DFT results

crystal; symmetry; functional; result
BaAg2PbSSe3; Cm; PBEsol; volume of the conventional unit cell (16 atoms) 424.9 Å³
TiMoGe2Si2; F222; PBEsol; "unit-cell volume 343.6 Å³; number of formula units Z 4"
V6Au; R-3; PBEsol; "unit cell volume (hexagonal axes, Z = 3) 283.5 Å³; volume per atom 13.50 Å³"
LaMnSi; P4/nmm; MACE-MPA-0 (machine-learned potential); "unit cell volume (Z = 2) 125.9 Å³; volume per atom 20.99 Å³"
MnNi; P4/mmm; AM05; volume of the conventional unit cell (2 atoms) 22.02 Å³
Ag2MnF8; C2/m; r2SCAN+U; "unit cell volume 289.1 Å³; number of atoms in the cell 22; volume per atom 13.14 Å³"
CaSi7N10; Pc; r2SCAN; "cell volume 425.5 Å³; number of atoms in the cell 36; volume per atom 11.82 Å³"
NaHoTe2; R-3m; r2SCAN+rVV10; unit cell volume (hexagonal axes, 12 atoms) 369.0 Å³
HfThI8; I-4m2; HSE06; "volume of the unit cell 774.9 Å³; number of atoms in the cell 20"
FeCuO3; R-3; PBEsol; "unit cell volume (hexagonal axes) 275.2 Å³; number of atoms in the cell 30"
C4H6S4; P21/c; r2SCAN+rVV10; unit cell volume (28 atoms) 350.0 Å³
InGa2AlAs4; R3m; GFN1-xTB (tight binding); "cell volume V (hexagonal axes) 571.4 Å³; number of atoms in the cell 24"